C10H12N2O8S2 (P-1), at 1.5 GPa
functional: r2SCAN+D3(BJ)
remark: without LO-TO splitting
top zone-centre optical mode: 3293 cm⁻¹

Li₂Nb₄O₁₁ (C2/m)
functional: r2SCAN+rVV10
remark: has imaginary modes; without LO-TO splitting
top zone-centre optical mode: 990 cm⁻¹

Rb₃SbTe₃ (R3m), on the lattice of Cs3SbTe3
functional: r²SCAN
remark: without LO-TO splitting
top zone-centre optical mode: 165 cm⁻¹

BaCa₄Cu₂N₄ (P4/ncc)
functional: r²SCAN
remark: without LO-TO splitting
top zone-centre optical mode: 660 cm⁻¹